r²SCAN run on InRhCa [Pnma] finished: high-energy cut-off of the phonon spectrum = 26 meV